Calculated properties

monoclinic Ag₅S₂F (Cm, No. 8) by r2SCAN meta-GGA -> E_hull 46 meV/atom, E_coh per atom 2.99 eV per atom, electronic density of states at the Fermi level N(E_F) 0.07 per eV per atom, bare electronic specific heat coefficient γ 1.44 mJ/(mol K²), ρ_calc 7.25 g/cm3
tetragonal Ag₂CuSbS₄ (I-42m, No. 121) by r2SCAN meta-GGA -> Cp at room temperature 188.0 J/(mol K), specific heat c at room temperature 0.355 J/g·K
tetragonal Nb₁₄MoGa (P4/mmm, No. 123) by r2SCAN meta-GGA -> E_hull 39 meV/atom, E_coh per atom 6.21 eV per atom, electronic density of states at the Fermi level N(E_F) 1.15 per eV per atom, bare electronic specific heat coefficient γ 43.4 mJ/(mol K²), ρ_calc 8.60 g/cm3
orthorhombic Na₃AgPd₂Te₄ (Pmn2₁, No. 31) by r²SCAN+rVV10, harmonic -> first phonon band gap edge ratio from r2SCAN (upper/lower, 1 when there is no gap) 1.1, zero-point energy (r2SCAN) 21.2 meV/atom, vibrational contribution to the entropy at 298 K using the r²SCAN functional 439 J/(mol K)